First-principles data

## La2HfPd9 in P4/mmm
DFT (r2SCAN) results
energy above the hull (EAH): 6 meV/atom
energy of cohesion: 5.10 eV per atom
DOS at the Fermi level: 0.22 per eV per atom
band-structure Sommerfeld coefficient γ_band: 6.2 mJ/(mol K²)
calculated density: 11.13 g/cm3
ΔE_f with SOC: -0.831 eV per atom